Calculated properties

Compound  Symmetry  System  Theory  Result
Rb2CdF2Cl2  I4/mmm, No. 139  at 4.5 GPa  PET-MAD-S 1.6+D3(BJ) (machine-learned potential)  lowest optical phonon at the zone centre (negative if imaginary) 62.01 cm⁻¹
SrSn2As2  R-3m, No. 166  neutral vacant As site (Va_As), As-rich  r²SCAN+rVV10  unrelaxed formation energy 2.73 eV